Computed values

Q: What does v2-sregTM give for In5CP2N2 [C2/m]?
A: The calculated energy band gap is 0.00 eV.

Task: estimate the r2SCAN+rVV10 result for the WC(10-10) [P-6m2]/BeO(11-20) [P6_3mc] interface.
Answer: shortest nearest-neighbour distance across the interface 1.58 Å and interface dipole barrier 1.58 eV

Q: What does r2SCAN with spin–orbit coupling give for BaHf15O31 [P1]?
A: The r²SCAN energy gap with spin-orbit interaction is 3.90 eV.

Task: estimate the r2SCAN with spin–orbit coupling result for electrons in MgTa2O6 [P42/mnm].
Answer: thermoelectric power (TEP) at 600 K with doping of 1e+18 per cubic centimetre -734 uV/K, thermoelectric power (TEP) at 600 K with doping of 1e+19 per cubic centimetre -536 uV/K, thermoelectric power (TEP) at 600 K with doping of 1e+20 per cubic centimetre -337 uV/K and thermoelectric power (TEP) at 600 K with doping of 1e+21 per cubic centimetre -141 uV/K

Q: What does DFT-HSE06 give for TiOBr [Pmmn]?
A: The optical permittivity ε_opt is 4.10, the real part of the refractive index is 2.02, the birefringence δ is 0.162, the reflectivity below the band gap is 0.115 and the electronic dipole polarizability is 6.86 Å³ per formula unit.

Task: estimate the DFT-r2SCAN result for KNb(PO4)2 [C2/c].
Answer: potassium phonon band centre 128 cm^-1, niobium phonon band centre 268 cm^-1, phosphorus phonon band centre 626 cm^-1 and oxygen phonon band centre 501 cm^-1

Q: What does DFT-r2SCAN give for Pb2Hg4O(NO3)6 [Fd-3m]?
A: The highest lattice vibrational frequency is 1421 cm^-1, the average phonon frequency is 470 cm^-1, the Debye temperature ΘD based on the mean phonon frequency ⟨ω⟩ is 903 K, the widest gap in the phonon density of states is 274 cm^-1, the vibrational zero-point energy is 87.5 meV/atom and the heat capacity per unit mass at constant volume and 298 K is 0.325 J/g·K.

Task: estimate the LAK result for La3BiSe2 [P-3m1] (remark: doubtful: it includes the strain energy of another functional's geometry).
Answer: E_f -1.80 eV/atom

Task: estimate the r2SCAN+rVV10 result for Rb3AuH [P2_1/m].
Answer: energy of cohesion 1.84 eV/atom and density ρ 3.28 g/cc

Task: estimate the DFT-HSE06 result for FrBe2BO3F2 [R32].
Answer: calculated lowest direct bandgap 7.335 eV

Task: estimate the DFT-HSE06 result for Rb2Mo3Tc3Sb3Se3 [P-6].
Answer: calculated energy band gap 0.73 eV

Q: What does MS-PBEl give for Ru3Pd3Al5Sn [Cmm2] (remark: doubtful: it includes the strain energy of another functional's geometry)?
A: The E_f is -0.81 eV/atom.

Q: What does r2SCAN+rVV10 give for Cd4Te3Se [Pmm2]?
A: The elastic constant C11 is 67.9 GPa, the elastic constant C12 is 27.6 GPa, the elastic constant C13 is 39.5 GPa, the elastic constant C22 is 68.3 GPa, the elastic constant C23 is 39.6 GPa and the elastic constant C33 is 55.0 GPa.

Task: estimate the r2SCAN with spin–orbit coupling result for free carriers (electrons) in NaPdPS4 [I4/mcm].
Answer: thermoelectric power (TEP) at room temperature with doping of 1e+18 per cubic centimetre -542 uV/K, thermoelectric power (TEP) at room temperature with doping of 1e+19 per cubic centimetre -346 uV/K, thermoelectric power (TEP) at room temperature with doping of 1e+20 per cubic centimetre -168 uV/K and thermoelectric power (TEP) at room temperature with doping of 1e+21 per cubic centimetre -48 uV/K

Task: estimate the r2SCAN+rVV10 result for Cs2Y2Te3Se [P3m1].
Answer: calculated minimum vertical gap between the valence and conduction bands 2.23 eV and calculated Eg (with SOC) 1.20 eV

Q: What does DFT-r2SCAN give for Dy2Zn(SO4)2(TeO3)2 [P-1]?
A: The elastic constant C11 is 115 GPa, the elastic constant C12 is 23.9 GPa, the elastic constant C13 is 40.1 GPa, the elastic constant C22 is 108 GPa, the elastic constant C23 is 37.1 GPa and the elastic constant C33 is 82.8 GPa.

Task: estimate the revTPSS result for K2HSI [P2_1/m] (remark: doubtful: it includes the strain energy of another functional's geometry).
Answer: E_f -1.11 eV/atom

Task: estimate the DFT-r2SCAN result for beta-CuAlO2.
Answer: density ρ 4.63 g/cc, E_compound − E_competing phases 201 meV/atom and energy of cohesion 5.38 eV/atom
When CuAlO2 (delafossite, R-3m) is measured, the density is 5.06 g/cm³.

Task: estimate the DFT-r2SCAN result for La3Cu4Ga4 [Immm].
Answer: bulk modulus B0 79 GPa

Q: What does r2SCAN with HSE06 band edges give for Ag vacancy in Ag2W2O7 [P-1] (site 2i at 0.22 0.83 0.54) (remark: further charges may be stable)?
A: The N_unpaired (q = 0) is 1 and the N_unpaired (q = -1) is 0.00.

Q: What does DFT-HSE06 give for LuGaO3 [P6_3cm] (temperature: 300)?
A: The largest principal value of the lattice thermal conductivity tensor at room temperature (HSE06, phonon BTE) is 15.55 W m-1 K-1, the Tr(κL)/3 of the isotope-pure crystal at room temperature from the phonon Boltzmann equation with HSE06 is 13.85 W m-1 K-1, the four-phonon scattering rate normalized to the total rate for heat-carrying phonons at room temperature (BTE at the HSE06 level) is 4.0 %, the Λ at κ_cum/κL = 0.5 (HSE06 phonon BTE, 300 K) is 131.3 nm, the a-axis lattice thermal conductivity at room temperature (BTE, HSE06) is 12.83 W m-1 K-1 and the BTE-calculated LTC along the b axis at room temperature using HSE06 is 12.83 W m-1 K-1.

Task: estimate the r2SCAN+rVV10 result for BiInO2 [R-3m].
Answer: average volume per atom 16.6 Å³ per atom

Task: estimate the DFT-r2SCAN result for Pt4Cu15Au [P4/mmm].
Answer: ⟨ε2^inter⟩ (800–2500 nm) 32

Q: What does DFT-r2SCAN give for Tb5Ni2In4 [Pbam]?
A: The bulk modulus B0 is 72 GPa.

Task: estimate the DFT-r2SCAN result for BaBi2Mo4O16 [C2/c].
Answer: dimensionless Fröhlich coupling strength for electrons 8.47, Fröhlich coupling constant α for holes 6.48 and average longitudinal optical (LO) phonon energy 41 meV

Q: What does r2SCAN+rVV10 give for Sr2In2Bi2As [C2/m]?
A: The E_f is -0.68 eV/atom.

Task: estimate the r2SCAN+rVV10 and r2SCAN result for Al4Sb3As [P-43m].
Answer: maximum longitudinal piezoelectric modulus e 0.10 C/m2, max. longitudinal piezo coefficient d 1.2 pC/N, max. shear d coefficient 2.0 pC/N, magnitude of the hydrostatic piezoelectric strain constant 0.0 pC/N, longitudinal piezoelectric g constant maximised over direction 11.6 mV m/N and largest electromechanical coupling k_t² 0.1 %

Q: What does DFT-r2SCAN give for SrMg11Pt [C2/m]?
A: The elastic constant C11 is 72.8 GPa, the elastic constant C12 is 26.5 GPa, the elastic constant C13 is 26.7 GPa, the elastic constant C22 is 68.4 GPa, the elastic constant C23 is 37.6 GPa and the elastic constant C33 is 63.0 GPa.

Task: estimate the r2SCAN with HSE06's shift result for aluminum strontium oxide glass (Sr/(Al+Sr) = 0.05) (remark: a learned potential made the glass).
Answer: calculated Eg (Tauc) 5.456 eV and RI at 633 nm 1.683

Task: estimate the r2SCAN+U+rVV10 result for CsMnCl3 [R-3m].
Answer: B/G ratio 1.80, longitudinal wave speed cL 3.48 km s⁻¹, shear wave velocity 1.97 km s⁻¹, average sound velocity 2.19 km s⁻¹, ΘD 216 K and lower limit of lattice thermal conductivity 0.45 W m-1 K-1

Q: What does r2SCAN+rVV10 with HSE06 band edges give for Co on Al's site in Sr3AlAs3 [Cmce]?
A: The trap level Et − Ev (0/1+) is 0.17 eV, the trap depth Ec − Et (0/1+) is 1.42 eV, the trap level Et − Ev (1−/0) is 0.72 eV and the trap depth Ec − Et (1−/0) is 0.86 eV.

Q: What does DFT-r2SCAN give for Ba5Zn6 [Cmmm]?
A: The electronic DOS at the Fermi energy is 0.93 per eV per atom.